Simulation summary

r2SCAN+SOC predicts that ScHf3Zr2 [P-62m] has a formation energy per atom of 0.0 eV/atom.

In the lab, EuS (Fm-3m) shows a zone-centre TO phonon of 186.5 cm⁻¹ (cubic, 2 K, IR measurement). PBEsol predicts that rock-salt EuS has a TO phonon frequency at Γ of 221 1/cm.

Measurements on CdSiP2 (I-42d) find a formation enthalpy of -108.8 kJ/mol. LDA predicts that CdSiP2 chalcopyrite (remark: doubtful: it includes the strain energy of another functional's geometry) has a formation energy per atom of -0.2 eV/atom.

r²SCAN gives HfZr2NiCu2In3 [Amm2, orthorhombic] a mean Bader atomic volume of hafnium of 16.0 Å3, a mean Bader atomic volume of zirconium of 15.7 Å3, a mean Bader atomic volume of nickel of 16.2 Å3, a mean Bader atomic volume of copper of 18.6 Å3 and a mean Bader atomic volume of indium of 20.5 Å3.